First-principles data

formula & symmetry & case & theory & result \\
\hline
TcLi4H6 & C2/c, monoclinic & - & DFT-r2SCAN & electron density of states mass 2.5 m_e; effective density of conduction states at 300 K 9.8e+19 per cm³; distance to the next conduction band of its spin 0.29 eV; distance to the conduction bottom of the other spin 1.91 eV; hole mass 7.5 m_e; hole density of states mass 6.9 m_e \\
CuRh3Ba4 & Pmm2, orthorhombic & - & DFT-r2SCAN & net magnetic moment 0.06 μB per atom \\
RbAuSiS3 & C2/m & - & DFT-HSE06 & calculated band gap 2.69 eV \\
Sn3NiIr7Ge & Cm, monoclinic & - & N12 & density of states within about 0.4 eV of the Fermi level 0.629 states/eV per atom \\
V2Rh3 & Immm & - & DFT-r2SCAN & calculated band gap 0.00 eV \\
PbLi2GeCl6 & R3, rhombohedral & - & r2SCAN+rVV10 shifted to the HSE06 gap & refractive index at long wavelengths 1.96; electronic permittivity 3.84; refractive index at 589 nm 2.02; birefringence at long wavelengths 0.013; birefringence at 589 nm 0.017; Abbe number 23 \\
B4CO4(110) surface & I-4, tetragonal & 4.0 Å slab & DFT-r2SCAN & surface electron affinity 3.58 eV \\
BeCd3S4 & P-43m, cubic & H(i) defect, under the most favorable growth conditions for the defect & r2SCAN with HSE06 band edges & formation energy with Fermi level at valence band top (charge +1) -0.07 eV; formation energy with Fermi level at valence band top (charge -1) 4.16 eV \\